Rb2KZnCl5 [I4/mcm] by r²SCAN+rVV10 -> energy above the hull (EAH) 20 meV/atom, cohesive energy 3.24 eV/atom, ρ_calc 2.91 g/cm^3
La2AlCrS6 [P21/c] by r2SCAN -> electric field gradient Vzz at La -5.99 ×10²¹ V/m², electric field gradient asymmetry η at the lanthanum nucleus 0.52, absolute value of the nuclear quadrupole coupling constant of lanthanum 29.8 MHz, highest La NQR frequency 6.22 MHz, electric field gradient Vzz at Al 1.00 ×10²¹ V/m², electric field gradient asymmetry η at the aluminum nucleus 0.57
BaP2HfO6 [R-3] by LC-ωPBE -> calculated E_gap 9.1 eV
Cu4Ga3Ge [R3] by r²SCAN with the coupling to phonons -> r2SCAN Sommerfeld coefficient 9.80 mJ/(mol K²)
Fe2CoAuN [P4/mmm] by r2SCAN -> shortest Fe–N bond length 1.93 Å, shortest Co–N bond length 1.94 Å, shortest Co–Au bond length 2.73 Å
SrMgCoF6 [P-31c], (10-11) slab, terminated by F over SrF (out of SrF2) and Co, from the bulk band edges by HSE06 -> E_vac − E_VBM 6.6 eV
InSb-IV [Cmcm], (001) slab by r²SCAN+rVV10 -> surface energy 0.5 J/m^2
Li4MgCd3 [P-4m2] by r2SCAN -> mean Bader effective charge QB of Li 0.85 e, mean Bader effective charge QB of Mg 1.01 e, mean Bader effective charge QB of Cd -1.47 e